rhombohedral K₈H₃Br₄Cl (space group R-3m, No. 166) by r²SCAN+rVV10 -> electron density of states mass 0.58 m_e, effective density of conduction states at 300 K 1.1e+19 per cm³, distance to the next conduction band 0.09 eV, hole mass 28 m_e, hole density of states mass 20 m_e, effective density of valence states at 300 K 2.3e+21 per cm³
trigonal Na₂TcF₆ (space group P-3m1, No. 164) by DFT-r2SCAN -> electron density of states mass 21 m_e, effective density of conduction states at 300 K 2.4e+21 per cm³, distance to the next conduction band of its spin 0.00 eV, hole mass 9.5 m_e, hole density of states mass 17 m_e, effective density of valence states at 300 K 1.8e+21 per cm³